Calculated properties

[DFT-r2SCAN] monoclinic Ni₂Ir [Cm, no. 8]: number of electrons in occupied 3d states per Ni atom = 8.7, nickel 3d band centre (filled states only, Fermi level at zero) = -2.27 eV, number of electrons in occupied 5d states per Ir atom = 8.0, iridium 5d band centre (filled states only, Fermi level at zero) = -3.79 eV
[r2SCAN+rVV10] HgZnSe2 [Pmn21], at 300 K: median group velocity of heat-carrying phonons along the direction of lowest thermal conductivity = 0.90 km s⁻¹, median heat-carrier lifetime in the least thermally conductive direction = 4.9 ps
[r2SCAN+rVV10] glassy Ta-Ga-O (cation ratio Ta:Ga = 58:42) (remark: a learned potential made the glass): mean Born effective charge of gallium = 3.26 e, mean Born effective charge of oxygen = -2.25 e, mean Born effective charge of tantalum = 5.75 e
[DFT-r2SCAN] orthorhombic In₃Ga₉Sn₂ [Immm, no. 71]: number of electrons in occupied 5s states per In atom = 1.4, indium 5s band centre (filled states only, Fermi level at zero) = -4.04 eV, number of electrons in occupied 5p states per In atom = 1.3, indium 5p band centre (filled states only, Fermi level at zero) = -4.09 eV, number of electrons in occupied 4s states per Ga atom = 1.2, gallium 4s band centre (filled states only, Fermi level at zero) = -5.70 eV
[DFT-HSE06] orthorhombic Ag₂HgSI₂ [Cmc2₁, no. 36]: calculated minimum direct energy gap = 2.44 eV, calculated E_g (with SOC) = 2.26 eV, calculated lowest direct energy gap with spin–orbit effects = 2.28 eV
[r2SCAN+rVV10] As4Se2S3 [C2/c]: hole DOS effective mass = 1.6 mₑ, effective density of states for holes at room temperature = 5e+19 cm^-3, energy spacing of the two uppermost valence bands = 0.67 eV
[DFT-r2SCAN] β-MoB [Cmcm], (001) surface, ending in MoB over MoB: Δz of surface Mo (positive away from the slab center) = -0.11 Å, Δz of surface B (positive away from the slab center) = -0.04 Å
[DFT-r2SCAN] monoclinic C₁₀H₁₂Cl₂N₂Si [C2/c, no. 15]: r2SCAN-calculated gap in the absence of spin-orbit effects = 3.65 eV